Computed values

Within r2SCAN+U, MgMnInO4 (space group P4122) is found to have a specific heat at constant volume at 298 K of 0.521 kJ/(kg K).

Within r2SCAN meta-GGA, Ti2TaNb (space group #63) is found to have a spectral position of the reflectivity minimum of 450 nm and a dip reflectivity R_dip of 47 %.